Computed values

When trigonal SrMnPtO6 (P312) is calculated with DFT-r2SCAN, the isochoric heat capacity C_V at T = 50 K is 29.7 J/(mol K), the isochoric heat capacity C_V at T = 100 K is 69.3 J/(mol K), the isochoric heat capacity C_V at T = 200 K is 132.3 J/(mol K), the isochoric heat capacity C_V at T = 298 K is 169.2 J/(mol K), the isochoric heat capacity C_V at T = 600 K is 207.9 J/(mol K) and the isochoric heat capacity C_V at T = 1000 K is 217.8 J/(mol K). We ran DFT-r2SCAN on trigonal BiAlIrO6 (P-31c) and found that its isochoric heat capacity C_V at T = 50 K is 30.6 J/(mol K), its isochoric heat capacity C_V at T = 100 K is 66.6 J/(mol K), its isochoric heat capacity C_V at T = 200 K is 129.6 J/(mol K), its isochoric heat capacity C_V at T = 298 K is 167.4 J/(mol K), its isochoric heat capacity C_V at T = 600 K is 207.0 J/(mol K) and its isochoric heat capacity C_V at T = 1000 K is 217.8 J/(mol K). We ran DFT-r2SCAN on monoclinic Ca2ZnMoO6 (P21/c) and found that its isochoric heat capacity C_V at T = 50 K is 27 J/(mol K), its isochoric heat capacity C_V at T = 100 K is 84 J/(mol K), its isochoric heat capacity C_V at T = 200 K is 160 J/(mol K), its isochoric heat capacity C_V at T = 298 K is 197 J/(mol K), its isochoric heat capacity C_V at T = 600 K is 233 J/(mol K) and its isochoric heat capacity C_V at T = 1000 K is 243 J/(mol K). When rhombohedral ZnMn3O7 (R-3) is calculated with r²SCAN+U, the isochoric heat capacity C_V at T = 50 K is 16 J/(mol K), the isochoric heat capacity C_V at T = 100 K is 55 J/(mol K), the isochoric heat capacity C_V at T = 200 K is 138 J/(mol K), the isochoric heat capacity C_V at T = 298 K is 191 J/(mol K), the isochoric heat capacity C_V at T = 600 K is 249 J/(mol K) and the isochoric heat capacity C_V at T = 1000 K is 265 J/(mol K). Measurements on MgSO4 (phase not stated) find a heat capacity of 96.5 J/(mol K) (298 K). We ran DFT-r2SCAN on α-MgSO4 and found that its isochoric heat capacity C_V at T = 50 K is 9.6 J/(mol K), its isochoric heat capacity C_V at T = 100 K is 34.8 J/(mol K), its isochoric heat capacity C_V at T = 200 K is 71.4 J/(mol K), its isochoric heat capacity C_V at T = 298 K is 94.2 J/(mol K), its isochoric heat capacity C_V at T = 600 K is 127.2 J/(mol K) and its isochoric heat capacity C_V at T = 1000 K is 140.4 J/(mol K). We ran r²SCAN+U on rhombohedral BaSr7MnTi7O24 (R3m) and found that its isochoric heat capacity C_V at T = 50 K is 136 J/(mol K), its isochoric heat capacity C_V at T = 100 K is 364 J/(mol K), its isochoric heat capacity C_V at T = 200 K is 656 J/(mol K), its isochoric heat capacity C_V at T = 298 K is 800 J/(mol K), its isochoric heat capacity C_V at T = 600 K is 936 J/(mol K) and its isochoric heat capacity C_V at T = 1000 K is 976 J/(mol K). Measurements on MgSiO3 (P21/c) find a heat capacity of 19.45 cal/(mol K) (clinoenstatite, 298 K). We ran DFT-r2SCAN on low clinoenstatite MgSiO3 and found that its isochoric heat capacity C_V at T = 50 K is 4.5 J/(mol K), its isochoric heat capacity C_V at T = 100 K is 23.0 J/(mol K), its isochoric heat capacity C_V at T = 200 K is 58.0 J/(mol K), its isochoric heat capacity C_V at T = 298 K is 80.0 J/(mol K), its isochoric heat capacity C_V at T = 600 K is 108.5 J/(mol K) and its isochoric heat capacity C_V at T = 1000 K is 118.0 J/(mol K). We ran DFT-r2SCAN on trigonal BaNbSbO6 (P-31c) and found that its isochoric heat capacity C_V at T = 50 K is 38.7 J/(mol K), its isochoric heat capacity C_V at T = 100 K is 77.4 J/(mol K), its isochoric heat capacity C_V at T = 200 K is 135.9 J/(mol K), its isochoric heat capacity C_V at T = 298 K is 171.0 J/(mol K), its isochoric heat capacity C_V at T = 600 K is 207.9 J/(mol K) and its isochoric heat capacity C_V at T = 1000 K is 217.8 J/(mol K).